Calculated properties

| Compound | Symmetry | Functional | Remark | Result |
|---|---|---|---|---|
| CsRbSc4Hf6N12 | P2/m | GGA-PBEsol | - | magnetic moment 0.00 μB per formula unit |
| UPdAl | P-62m | r²SCAN | another spin order may be lower | magnetic moment 2.57 μB per formula unit |
| MnCo5Zn2 | I4/mmm | r²SCAN | other calculations of this phase find no net moment | total spin moment 10.98 μB/formula unit |
| LaScMn2O6 | P-3m1 | LAK | another spin order may be lower | net magnetic moment 8.0 μB/formula unit |
| Cs8H3S | R-3m | r²SCAN | - | net moment 0.77 μB/formula unit |
| TaW2Ge | P4/nmm | r²SCAN | - | total magnetic moment 0.00 μB per formula unit |
| CoRuS2 | P-4m2 | r2SCAN+rVV10 | - | magnetic moment 0.00 μB/formula unit |
| RuAl4Ni5 | P3m1 | GGA-PBEsol | another spin order may be lower | total spin moment 1.91 μB/formula unit |
| Co2Th3Te4 | I-42d | GGA-PBE | - | total magnetic moment per formula unit 0.00 μB |
| LiBaPaTe3 | P21/m | r2SCAN+rVV10 | - | magnetic moment per formula unit 1.91 μB |
| MgCuP | F-43m | r²SCAN | - | net magnetic moment per formula unit 0.00 μB |
| Ta6Co7 | R-3m | GGA-PBE | - | net moment per formula unit 0.00 μB |